Formula	Space group	Functional	Net magnetic moment [μB per atom]
SrMn$_{3}$C$_{4}$O$_{12}$	#155	r2SCAN+U	0.00